{"compound": "O", "space_group": "P42/mnm", "system": "at 2 GPa", "method": "sX-LDA", "k (589 nm)": 0.000, "k (193 nm)": 0.000}
{"compound": "CdHg3MgSe5", "space_group": "Imm2", "system": "at 1.5 GPa", "method": "HSE06 hybrid DFT", "remark": "doubtful", "k (589 nm)": 0.442}